When ZnOsO$_4$ (P2/c) is calculated with r2SCAN, the mean distance from the Os site to its 6 nearest neighbours is 1.928 Å.